DFT results

AuSn(0001) contact on hexagonal BN(0001) by r2SCAN+rVV10 with HSE06 band edges (remark: this method failed a lab check: a barrier's change between two metals on one substrate) → φ_Bn 2.86 eV, φ_Bp 2.66 eV
La4SnBiSe2 in P2/m by r2SCAN+rVV10 → selenium 4p occupation number per atom 4.5, centre of gravity of the occupied Se 4p states with respect to the Fermi energy -4.12 eV
BaCuScS3 in Cmcm, S vacancy, site 8f at 0 0.37 0.55, in the growth that favours it most by r2SCAN with HSE06 band edges (remark: further charges may be stable) → E_form at the VBM (q = +2) 0.06 eV, E_form at the VBM (q = +1) 1.20 eV, E_form at the VBM (q = 0) 2.52 eV
LaTi2Ir2 in I4/mmm, (103) surface, ending in Ti over Ir by DFT-r2SCAN → surface formation energy 1.66 J/m^2